First-principles data

formula & space group & system & theory & conduction-band effective mass [m_0] \\
\hline
orthorhombic MgScNO & Pbcm & at 1.5 gigapascals & LAK & 0.70 \\